formula	space group	system	theory	remark	result
HZO (HfZrO₄)	Pc, no. 7	Y atom occupying a Zr lattice site paired with a Ta atom occupying a Hf lattice site, ordered alloy	PBE0	some electrons of Ta_Hf–Y_Zr(-3) may be the host's own; some electrons of Ta_Hf–Y_Zr(-4) may be the host's own	(-3/-4) level relative to the valence band maximum 5.70 eV
C₆H₈Br₂O₂S	P1̄, no. 2	-	r2SCAN+rVV10	-	formation energy relative to the convex hull 232 meV/atom; atomization energy per atom 4.27 eV/atom; ρ 2.23 g/cc